First-principles data

Crystal, Symmetry, Method, Unit cell volume [Å³], Number of atoms in the cell, Volume per atom [Å³]
hexagonal HfTi2SbN2, "P63/mmc, no. 194", PBEsol, 158.5, 12, 13.21
cubic LaY(BH4)6, "Fm-3, no. 202", r²SCAN, 1454, 128, 11.36